Computed values

Compound; Space group; Case; Functional; AMSET hole drift mobility at T = 900 K [cm²/(V s)]; AMSET hole mobility along the second-best axis at 900 K [cm²/(V s)]; POP share of the total hole scattering rate at 900 K (pure crystal) [%]; Hole POP scattering rate at 900 K (undoped crystal) [per ps]; μh (p = 10¹⁹ cm⁻³, 900 K, AMSET) [cm²/(V s)]; σ (p = 10¹⁹ cm⁻³, 900 K, AMSET) [S/cm]
rutile titanium dioxide; P4_2/mnm; temperature: 900, bands: hse06, carriers: holes, doping: 19; AMSET without the carriers' screening of phonons (r²SCAN's bands fitted to HSE06's, with spin-orbit coupling); 2; 2; 99; 508.4; 2; 3